formula & symmetry & case & theory & result & experiment \\
\hline
Hf-Fe-Pt compound HfFePt$_2$ & I4/mmm & - & r2SCAN meta-GGA & distance to the convex hull 52 meV per atom; cohesive energy of the solid 6.43 eV per atom; total density of states (TDOS) at E$_F$ 0.44 per eV per atom; bare Sommerfeld coefficient 4.16 mJ/(mol K²); mass density 16.59 g/cm3; SOC-corrected formation energy -0.820 eV per atom & - \\
Sc-Zr-Rh-Zn compound Sc$_2$ZrRh$_4$Zn & R$\bar{3}$m & - & r2SCAN meta-GGA & distance to the convex hull 31 meV per atom; cohesive energy of the solid 5.55 eV per atom; total density of states (TDOS) at E$_F$ 0.26 per eV per atom; bare Sommerfeld coefficient 4.80 mJ/(mol K²); mass density 8.56 g/cm3 & - \\
silver copper nickel oxide (AgCu$_3$Ni$_4$O$_{12}$) & Im$\bar{3}$ & - & r2SCAN+U & distance to the convex hull 134 meV per atom; total density of states (TDOS) at E$_F$ 0.64 per eV per atom; bare Sommerfeld coefficient 30.0 mJ/(mol K²); mass density 6.49 g/cm3 & - \\
Hf-Mo-Al compound HfMoAl & Pnma & - & r2SCAN meta-GGA & distance to the convex hull 57 meV per atom; cohesive energy of the solid 5.50 eV per atom; total density of states (TDOS) at E$_F$ 0.50 per eV per atom; bare Sommerfeld coefficient 3.54 mJ/(mol K²); mass density 9.45 g/cm3; SOC-corrected formation energy -0.309 eV per atom & - \\
Y-Zn-Ga compound Y$_2$ZnGa$_3$ & Fmmm & - & r2SCAN meta-GGA & distance to the convex hull 25 meV per atom; cohesive energy of the solid 3.74 eV per atom; total density of states (TDOS) at E$_F$ 0.49 per eV per atom; bare Sommerfeld coefficient 6.90 mJ/(mol K²); mass density 6.20 g/cm3 & - \\
VSi & P213 & - & PBEsol+DMFT & Sommerfeld parameter γ 2.754 mJ/(mol K²) & - \\
As4 Ni1 Pd3 Ti1 Zr2 & Pm & - & r2SCAN meta-GGA & distance to the convex hull 35 meV per atom; cohesive energy of the solid 4.89 eV per atom; total density of states (TDOS) at E$_F$ 0.19 per eV per atom; bare Sommerfeld coefficient 4.8 mJ/(mol K²); mass density 7.95 g/cm3 & - \\
Sr8PtAg2 & C2/m & - & r2SCAN meta-GGA & distance to the convex hull 39 meV per atom; cohesive energy of the solid 2.63 eV per atom; total density of states (TDOS) at E$_F$ 0.74 per eV per atom; bare Sommerfeld coefficient 19.1 mJ/(mol K²); mass density 3.87 g/cm3; SOC-corrected formation energy -0.277 eV per atom & - \\
LaAuOTe & Cmme & - & r2SCAN meta-GGA & vibrational entropy S$_{vib}$ at T = 50 K 32.4 J/(mol K); vibrational entropy S$_{vib}$ at T = 100 K 70.8 J/(mol K); vibrational entropy S$_{vib}$ at T = 200 K 124.4 J/(mol K); vibrational entropy S$_{vib}$ at T = 298 K 160.4 J/(mol K); vibrational entropy S$_{vib}$ at T = 600 K 227.2 J/(mol K); vibrational entropy S$_{vib}$ at T = 1000 K 277.6 J/(mol K) & - \\
As2 S1 Se2 & C2/m & - & r2SCAN+rVV10 & vibrational entropy S$_{vib}$ at T = 50 K 30.0 J/(mol K); vibrational entropy S$_{vib}$ at T = 100 K 74.5 J/(mol K); vibrational entropy S$_{vib}$ at T = 200 K 143.0 J/(mol K); vibrational entropy S$_{vib}$ at T = 298 K 188.5 J/(mol K); vibrational entropy S$_{vib}$ at T = 600 K 273.0 J/(mol K); vibrational entropy S$_{vib}$ at T = 1000 K 336.5 J/(mol K) & - \\
nickel aluminum germanide (NiAl$_8$Ge) & Pmmm & - & a learned potential, harmonic, on a structure that the potential relaxed and DFT didn't & ω$_{upper}$/ω$_{lower}$ of the lowest phonon gap (MLIP, 1 if none) 1; zero-point energy from a machine-learned potential 37.8 meV per atom; S$_{vib}$ (298 K, MLIP) 288 J/(mol K) & - \\
CaPt3Al2 & P6/mmm & - & r2SCAN meta-GGA & distance to the convex hull 9 meV per atom; cohesive energy of the solid 5.50 eV per atom; total density of states (TDOS) at E$_F$ 0.21 per eV per atom; bare Sommerfeld coefficient 2.94 mJ/(mol K²); mass density 10.67 g/cm3; SOC-corrected formation energy -1.091 eV per atom & - \\
zirconium iron antimonide (ZrFeSb) & P6$_3$mc & - & PBEsol+DMFT & Sommerfeld parameter γ 21.213 mJ/(mol K²) & - \\
Y3Ge3Si2 & P-62m & - & r2SCAN meta-GGA & distance to the convex hull 10 meV per atom; cohesive energy of the solid 4.91 eV per atom; total density of states (TDOS) at E$_F$ 0.48 per eV per atom; bare Sommerfeld coefficient 9.12 mJ/(mol K²); mass density 5.38 g/cm3 & - \\
Co1 Fe2 Ni1 O12 Sr4 & Cm & - & r2SCAN+U & distance to the convex hull 47 meV per atom; total density of states (TDOS) at E$_F$ 0.20 per eV per atom; bare Sommerfeld coefficient 9.6 mJ/(mol K²); mass density 5.68 g/cm3 & - \\
barium strontium iodide (Ba$_2$SrI$_6$) & P$\bar{6}$2m & - & r2SCAN+rVV10 & vibrational entropy S$_{vib}$ at T = 50 K 114.3 J/(mol K); vibrational entropy S$_{vib}$ at T = 100 K 241.2 J/(mol K); vibrational entropy S$_{vib}$ at T = 200 K 387.9 J/(mol K); vibrational entropy S$_{vib}$ at T = 298 K 476.1 J/(mol K); vibrational entropy S$_{vib}$ at T = 600 K 631.8 J/(mol K); vibrational entropy S$_{vib}$ at T = 1000 K 747.0 J/(mol K) & - \\
titanium vanadium nitride (Ti$_3$VN$_4$) & Pm$\bar{3}$m & - & r2SCAN meta-GGA & vibrational entropy S$_{vib}$ at T = 50 K 1.6 J/(mol K); vibrational entropy S$_{vib}$ at T = 100 K 18.4 J/(mol K); vibrational entropy S$_{vib}$ at T = 200 K 71.2 J/(mol K); vibrational entropy S$_{vib}$ at T = 298 K 122.4 J/(mol K); vibrational entropy S$_{vib}$ at T = 600 K 240.0 J/(mol K); vibrational entropy S$_{vib}$ at T = 1000 K 336.8 J/(mol K) & - \\
Rb2BaInSb2 & Pmc21 & - & r2SCAN+rVV10 & distance to the convex hull 28 meV per atom; cohesive energy of the solid 2.76 eV per atom; total density of states (TDOS) at E$_F$ 0.25 per eV per atom; bare Sommerfeld coefficient 3.54 mJ/(mol K²); mass density 4.73 g/cm3; SOC-corrected formation energy -0.743 eV per atom & - \\
BaCaMgSb2 & Cmc21 & - & r2SCAN+rVV10 & vibrational entropy S$_{vib}$ at T = 50 K 31.0 J/(mol K); vibrational entropy S$_{vib}$ at T = 100 K 82.0 J/(mol K); vibrational entropy S$_{vib}$ at T = 200 K 155.0 J/(mol K); vibrational entropy S$_{vib}$ at T = 298 K 201.5 J/(mol K); vibrational entropy S$_{vib}$ at T = 600 K 287.0 J/(mol K); vibrational entropy S$_{vib}$ at T = 1000 K 350.5 J/(mol K) & - \\
α-molybdenum diboride (MoB2) & P6/mmm & -1% uniaxial strain parallel to [1$\bar{1}$00] & PBEsol+DMFT & Sommerfeld parameter γ 4.086 mJ/(mol K²) & unstrained MoB2 (phase not stated): Sommerfeld coefficient = 3.39 mJ/(mol K²) \\
nickel cobalt sulfide (Ni$_5$CoS$_8$) & R$\bar{3}$m & double counting: fixed, bands: pbesol, kelvin: 600 & PBEsol+DMFT at 600 K with a fixed double counting & share of the density of states projected onto magnetic ions at the poorer gap edge in dynamical mean-field theory (0 if there is no gap or a wide band sets it) 0.00 %; electronic heat capacity coefficient by DMFT 17 mJ/(mol K²) & - \\
Co-Ni compound Co$_3$Ni$_4$ & I4/mmm & external pressure of 6 GPa & PBEsol+DMFT & Sommerfeld parameter γ 125.09 mJ/(mol K²) & - \\
cobalt aluminum silicide (Co$_4$AlSi$_3$) & Im$\bar{3}$m & - & PBEsol+DMFT & Sommerfeld parameter γ 35.648 mJ/(mol K²) & - \\
Co2Ni5Pt & Pbam & - & r2SCAN meta-GGA & distance to the convex hull 31 meV per atom; cohesive energy of the solid 4.83 eV per atom; total density of states (TDOS) at E$_F$ 1.00 per eV per atom; bare Sommerfeld coefficient 18.80 mJ/(mol K²); mass density 11.12 g/cm3; SOC-corrected formation energy -0.027 eV per atom & - \\
lead arsenite (PbAs2O4) & P2$_1$/c & - & r2SCAN meta-GGA & heat capacity at 50 K and constant volume 41.3 J/(mol K); heat capacity at 100 K and constant volume 74.9 J/(mol K); heat capacity at 200 K and constant volume 116.2 J/(mol K); heat capacity at 298 K and constant volume 138.6 J/(mol K); heat capacity at 600 K and constant volume 163.1 J/(mol K); heat capacity at 1000 K and constant volume 170.1 J/(mol K) & - \\
CsBe4As3 & P4/mmm & - & r2SCAN meta-GGA & 298.15 K entropy 216.72 J/(mol K) & - \\
CoPb8 & P-62m & - & PBEsol+DMFT & Sommerfeld parameter γ 15.489 mJ/(mol K²) & - \\
barium manganese nitride (Ba$_3$MnN$_3$) & P6$_3$/m & - & PBEsol+DMFT & Sommerfeld parameter γ 31.997 mJ/(mol K²) & - \\
Zr2Ru3IrSi3 & Amm2 & - & PBEsol+DMFT & Sommerfeld parameter γ 12.006 mJ/(mol K²) & - \\
AcPtGeO6 & P312 & - & r2SCAN meta-GGA & distance to the convex hull 59 meV per atom; cohesive energy of the solid 5.25 eV per atom; total density of states (TDOS) at E$_F$ 0.25 per eV per atom; bare Sommerfeld coefficient 5.22 mJ/(mol K²); mass density 7.95 g/cm3; SOC-corrected formation energy -1.915 eV per atom & - \\
palladium gold tin antimonide (PdAu$_2$Sn$_2$Sb$_2$) & C2/m & (110) face, 3.9 Å thin film & PBEsol+DMFT & Sommerfeld parameter γ 2.863 mJ/(mol K²) & - \\
Th-Co-Ni compound ThCo$_2$Ni$_3$ & Cmmm & - & PBEsol+DMFT at 600 K with a fixed double counting & share of the density of states projected onto magnetic ions at the poorer gap edge in dynamical mean-field theory (0 if there is no gap or a wide band sets it) 0.00 %; electronic heat capacity coefficient by DMFT 42.6 mJ/(mol K²) & - \\